Within DFT-r2SCAN, Pt₄Yb₃ (R3̄) is found to have a (ρλ)_max (worst transport axis) of 35.7 ×10⁻¹⁶ Ω m².
Al2SiTe (I-42d) was studied in HSE06+SOC, where its Seebeck coefficient S (undoped, DOS scattering, 900 K) equals -91 μV K⁻¹.
Within r²SCAN+U, LiCuPtO4 (Imma) is found to have a Vzz(Li) of 0.04 ×10²¹ V/m², a Vzz(Cu) of -14.1 ×10²¹ V/m², a (Vxx − Vyy)/Vzz at the Cu site of 0.16, an absolute value of the nuclear quadrupole coupling constant of copper of 75.3 MHz and a maximum copper nuclear quadrupole resonance (NQR) frequency of 37.8 MHz.
Within DFT-r2SCAN, SnAg₂GeS₄ (Pmn2₁) is found to have an ion-clamped dielectric constant of 7.93, an ε_ion of 7.48, a refractive index of 2.82, a birefringence magnitude of 0.683, a sub-bandgap reflectance of 0.227 and an electronic contribution to the polarizability of 31.2 Å³ per formula unit.
Within DFT-r2SCAN, Eu2Au6Al3 (R-3c) is found to have a bandgap calculated with spin–orbit coupling (SOC) of 0.00 eV.
V5Ni (Cmmm) was studied in DFT-r2SCAN, where its cell parameter a equals 2.998 Å, its b equals 12.16 Å, its c equals 4.183 Å, its mass density equals 6.827 g/cm^3, its mean nearest-neighbour (NN) spacing equals 2.506 Å and its d_min(Ni–first shell) equals 2.506 Å.
HfLu₂O₅ (C2/c) was studied in WC, where its calculated lowest direct bandgap equals 4.434 eV.
Bi₃Sn₂Zn₂As (C2) was studied in PET-MAD-S 1.6 (machine-learned potential), where its ΔEf equals 0.0 eV/atom.
Ga₂InSc₅ (I4/mcm) was studied in DFT-r2SCAN, where its (ρλ)_max (worst transport axis) equals 72.2 ×10⁻¹⁶ Ω m² and its current spin polarization equals 11 %.
Within r²SCAN shifted to the HSE06 gap, PuLiCsO₃ (P2₁/m) is found to have a photon energy at which the direct absorption coefficient reaches 1 μm⁻¹ of 2.90 eV, a calculated excess of the optical onset over the energy gap of 0.21 eV, an absorption coefficient at 589 nm from direct transitions of 0.00 per μm and a theoretical maximum power conversion efficiency of a 0.5 μm thick solar cell from direct absorption of 5.3 %.
Sr2GeTe5 (Cm) was studied in DFT-HSE06, where its calculated energy band gap equals 0.0 eV.
Within r²SCAN+SOC, ZnCdTeSe (R3m) is found to have an undoped conductivity σ divided by scattering time τ at 600 K of 0.00017 ×10¹⁸ per Ω m s and an undoped conductivity σ divided by scattering time τ at 900 K of 0.0081 ×10¹⁸ per Ω m s.